Computed values

| Formula | Space group | Theory | Result |
|---|---|---|---|
| Th2Cr2C3 | C2/m | PBEsol | conventional cell volume (14 atoms) 197.4 Å³ |
| Rb2SnPbI6 | P4/mmm, No. 123 | PBE | conventional cell volume 513.7 Å³; number of formula units Z 1; volume per atom 51.37 Å³ |
| Y2ScInAs4 | I-4m2 | PET-MAD-S 1.6 (machine-learned potential) | unit cell volume (16 atoms) 376.6 Å³ |
| InAlPAs | Pmm2, No. 25 | PBEsol | unit cell volume 96.10 Å³; number of atoms in the cell 4 |
| Si7Ge | Cm | r²SCAN | unit-cell volume (16 atoms) 326.3 Å³; volume per atom 20.39 Å³ |
| LiZnSi | P-6m2, No. 187 | r²SCAN | unit cell volume 91.98 Å³; number of formula units Z 2 |
| PdCuAsSe | P4/nmm, No. 129 | HISS | volume of the unit cell 176.2 Å³; number of formula units Z 2 |
| ZrCl3 | P-31m | vdW-DF-C09 | conventional cell volume (8 atoms) 187.2 Å³ |